Computed values

compound; symmetry; method; result
U4Ru7Ge6; Im-3m; r2SCAN; "unit cell volume 579.7 Å³; number of atoms in the cell 34"
CaNdCrO4; C2/m; PBE+U; "volume of the unit cell 363.7 Å³; number of formula units Z 4; volume per atom 12.99 Å³"